DFT results

With r2SCAN meta-GGA, we obtain for monoclinic V6Mn2Al in No. 12 a PDOS(E_F) of vanadium 3d orbitals per eV per atom of V of 0.94, a PDOS(E_F) of manganese 3d orbitals per eV per atom of Mn of 0.57 and a PDOS(E_F) of aluminum 3p orbitals per eV per atom of Al of 0.25.

Calculations on O vacancy in TlCd(NO2)3 in R3 (site 9b at 0.11 0.38 0.43) with r2SCAN with HSE06 band edges yield a zero-phonon line for electron capture in charge state +1 of 2.17 eV, a relaxation energy for electron capture in charge state +1 of 1.18 eV and a classical barrier for nonradiative electron capture in the +1 charge state of 0.21 eV.